With r²SCAN+U, we obtain for trigonal NiTlNaF6 [No. 163] (temperature: 300 K) a phonon thermal conductivity of 1.7 W/(m K), a κ_lat without phonon-isotope scattering of 1.7 W/(m K), a lattice thermal conductivity of a polycrystal with 100 nm grains of 1.5 W/(m K), a lattice component of thermal diffusivity of 0.64 mm²/s, a C_V per unit volume of 2.63 MJ/(m³ K) and an anharmonic phonon linewidth as a percentage of phonon frequency (weighted by heat capacity) of 4.3.

Calculations on Sr3Ge2O7 [I4/mmm] (at 300 K) with r2SCAN yield a phonon thermal conductivity of 7.8 W/(m K), a κ_lat without phonon-isotope scattering of 7.8 W/(m K), a lattice thermal conductivity of a polycrystal with 100 nm grains of 5.3 W/(m K), a lattice component of thermal diffusivity of 2.8 mm²/s, a C_V per unit volume of 2.74 MJ/(m³ K) and an anharmonic phonon linewidth as a percentage of phonon frequency (weighted by heat capacity) of 2.5.

With r2SCAN, we obtain for tetragonal RuMgSbO6 [No. 102] (temperature: 300 K) a phonon thermal conductivity of 22 W/(m K), a κ_lat without phonon-isotope scattering of 22 W/(m K), a lattice thermal conductivity of a polycrystal with 100 nm grains of 11 W/(m K), a lattice component of thermal diffusivity of 7.9 mm²/s, a C_V per unit volume of 2.74 MJ/(m³ K) and an anharmonic phonon linewidth as a percentage of phonon frequency (weighted by heat capacity) of 0.94.

Calculations on triclinic CuBiS [No. 1] (temperature: 300 K) with r2SCAN yield a phonon thermal conductivity of 0.91 W/(m K), a κ_lat without phonon-isotope scattering of 0.92 W/(m K), a lattice thermal conductivity of a polycrystal with 100 nm grains of 0.83 W/(m K), a lattice component of thermal diffusivity of 0.56 mm²/s, a C_V per unit volume of 1.64 MJ/(m³ K) and an anharmonic phonon linewidth as a percentage of phonon frequency (weighted by heat capacity) of 5.6.

With r²SCAN+rVV10, we obtain for NaScCl4 [Pbcn] (at 300 K) a phonon thermal conductivity of 0.93 W/(m K), a κ_lat without phonon-isotope scattering of 0.94 W/(m K), a lattice thermal conductivity of a polycrystal with 100 nm grains of 0.85 W/(m K), a lattice component of thermal diffusivity of 0.60 mm²/s, a C_V per unit volume of 1.56 MJ/(m³ K) and an anharmonic phonon linewidth as a percentage of phonon frequency (weighted by heat capacity) of 5.2.

With r2SCAN, we obtain for orthorhombic Li2Si2O5 [No. 60] (temperature: 600 K) a phonon thermal conductivity along the a axis of 3.9 W/(m K), a LTC along the b-axis of 4.7 W/(m K) and a phonon thermal conductivity parallel to c of 3.6 W/(m K).

Calculations on monoclinic MnMgAg2O4 [No. 10] (temperature: 600 K) with r²SCAN+U yield a phonon thermal conductivity of 11 W/(m K), a κ_lat without phonon-isotope scattering of 11 W/(m K), a lattice thermal conductivity of a polycrystal with 100 nm grains of 8.0 W/(m K), a lattice component of thermal diffusivity of 3.4 mm²/s, a C_V per unit volume of 3.25 MJ/(m³ K) and an anharmonic phonon linewidth as a percentage of phonon frequency (weighted by heat capacity) of 2.1.

With r2SCAN, we obtain for MgBeSe2 [I-42d] (at 600 K) a phonon thermal conductivity of 8.6 W/(m K), a κ_lat without phonon-isotope scattering of 8.9 W/(m K), a lattice thermal conductivity of a polycrystal with 100 nm grains of 5.3 W/(m K), a lattice component of thermal diffusivity of 4.6 mm²/s, a C_V per unit volume of 1.87 MJ/(m³ K) and an anharmonic phonon linewidth as a percentage of phonon frequency (weighted by heat capacity) of 1.7.